{"formula": "trigonal TaNb4V intermetallic", "sg": "No. 164", "xc": "r2SCAN meta-GGA", "calculated band gap with SOC [eV]": 0.00}
{"formula": "tetragonal HfTi2Ru3 intermetallic", "sg": "No. 123", "xc": "r2SCAN meta-GGA", "calculated band gap with SOC [eV]": 0.00}
{"formula": "orthorhombic Sn3TeS2", "sg": "No. 71", "xc": "HSE06 hybrid DFT", "calculated band gap with SOC [eV]": 0.10}
{"formula": "ScMn6Sn6", "sg": "P6/mmm", "xc": "r2SCAN meta-GGA", "calculated band gap with SOC [eV]": 0.00}
{"formula": "monoclinic strontium palladium antimonide Sr3Pd7Sb2", "sg": "No. 10", "xc": "HSE06 hybrid DFT", "calculated band gap with SOC [eV]": 0.00}
{"formula": "SmRe4Si2", "sg": "P42/mnm", "xc": "r2SCAN meta-GGA", "remark": "4f levels left out", "calculated band gap with SOC [eV]": 0.00}
{"formula": "AgIn(Te0.625S0.375)2", "sg": "No. 122", "case": "random solid solution", "xc": "HSE06 hybrid DFT", "calculated band gap with SOC [eV]": 0.87, "calculated bowing constant of the band gap [eV]": 0.85, "bowing parameter with spin-orbit coupling [eV]": 0.77}
{"formula": "monoclinic potassium niobium palladium telluride KNbPdTe3", "sg": "No. 11", "xc": "HSE06 hybrid DFT", "calculated band gap with SOC [eV]": 0.00}
{"formula": "orthorhombic Cu2CdSnTe2S2", "sg": "No. 42", "xc": "r2SCAN+rVV10", "calculated band gap with SOC [eV]": 0.00}
{"formula": "monoclinic Co2TeSe3", "sg": "No. 12", "xc": "HSE06 hybrid DFT", "calculated band gap with SOC [eV]": 0.00}
{"formula": "monoclinic Ba4GaI2Br", "sg": "No. 10", "xc": "HSE06 hybrid DFT", "calculated band gap with SOC [eV]": 0.00}
{"formula": "tetragonal Mg3NbPt12 intermetallic", "sg": "No. 123", "xc": "r2SCAN meta-GGA", "calculated band gap with SOC [eV]": 0.00}
{"formula": "monoclinic La3Au4Ga7 intermetallic", "sg": "No. 12", "xc": "r2SCAN meta-GGA", "calculated band gap with SOC [eV]": 0.00}
{"formula": "tetragonal lanthanum telluride La4Te7", "sg": "No. 111", "xc": "HSE06 hybrid DFT", "calculated band gap with SOC [eV]": 0.00}
{"formula": "ZnMgO (86.7% Zn)", "sg": "No. 186", "case": "random solid solution", "xc": "HSE06 hybrid DFT", "calculated band gap with SOC [eV]": 2.81, "calculated bowing constant of the band gap [eV]": 0.42}
{"formula": "CoPt9Ga2", "sg": "P4/mmm", "xc": "r2SCAN meta-GGA", "calculated band gap with SOC [eV]": 0.00}
{"formula": "Y3IrS2", "sg": "I4/mmm", "xc": "r2SCAN meta-GGA", "calculated band gap with SOC [eV]": 0.00}
{"formula": "GeSeS", "sg": "I-42d", "case": "random alloy", "xc": "HSE06 hybrid DFT", "calculated band gap with SOC [eV]": 2.71, "calculated minimum vertical gap between the valence and conduction bands [eV]": 3.06, "calculated bowing constant of the band gap [eV]": 0.93}
{"formula": "monoclinic tin telluride Sn5Te6", "sg": "No. 12", "xc": "HSE06 hybrid DFT", "calculated band gap with SOC [eV]": 0.00}
{"formula": "tetragonal Ba4ZnTiTa2O12", "sg": "No. 123", "xc": "HSE06 hybrid DFT", "calculated band gap with SOC [eV]": 2.82}
{"formula": "Hf3Zr3AuSb2", "sg": "P-62m", "xc": "r2SCAN meta-GGA", "calculated band gap with SOC [eV]": 0.00}
{"formula": "monoclinic V4Rh2Pt3 intermetallic", "sg": "No. 12", "xc": "r2SCAN meta-GGA", "calculated band gap with SOC [eV]": 0.00}
{"formula": "hexagonal MnAu3Zn5 intermetallic", "sg": "No. 193", "xc": "r2SCAN meta-GGA", "calculated band gap with SOC [eV]": 0.00}
{"formula": "trigonal Au7Zn2 intermetallic", "sg": "No. 164", "xc": "r2SCAN meta-GGA", "calculated band gap with SOC [eV]": 0.00}